Calculated properties

When W4Se5S3 (Cm) is calculated with rev-vdW-DF2, the volume of the conventional unit cell is 471.9 Å³ and the number of formula units Z is 2. We ran r²SCAN on the Ni-Pd compound Ni3Pd (Fmmm) and found that its volume of the conventional unit cell (16 atoms) is 187.9 Å³. We ran GGA-PBEsol on Pb4Cu4TeSSe4 (P-1) and found that its volume of the conventional unit cell is 316.5 Å³ and its number of formula units Z is 1. When BaTiO3 (Amm2) is calculated with MACE-MPA-0+D3(BJ) (machine-learned potential), the volume of the conventional unit cell (10 atoms) is 130.9 Å³ and the volume per atom is 13.09 Å³. When yttrium fluorosulfide (Pnma) is calculated with r²SCAN, the volume of the conventional unit cell (12 atoms) is 246.1 Å³. When Cu4SiGeTe6 (Cm) is calculated with r²SCAN, the volume of the conventional unit cell is 634.3 Å³ and the number of formula units Z is 2. When the lithium lanthanum antimonide LiLaSb (F-43m) is calculated with r²SCAN, the volume of the conventional unit cell is 311.0 Å³ and the number of atoms in the cell is 12. We ran r²SCAN on LaIr2B2 (Fddd) and found that its volume of the conventional unit cell (Z = 8) is 613.2 Å³. When lanthanum oxytelluride (P-3m1) is calculated with GGA-PBEsol, the volume of the conventional unit cell is 109.2 Å³ and the number of atoms in the cell is 5. When 21R-silicon carbide is calculated with PW91, the volume of the conventional unit cell (hexagonal axes, Z = 21) is 447.9 Å³ and the volume per atom is 10.67 Å³. When Sc2S2Se (Immm) is calculated with r²SCAN, the volume of the conventional unit cell is 228.1 Å³ and the number of formula units Z is 2. When BaYI5 (P21/m) is calculated with r²SCAN+rVV10, the volume of the conventional unit cell (Z = 2) is 586.9 Å³.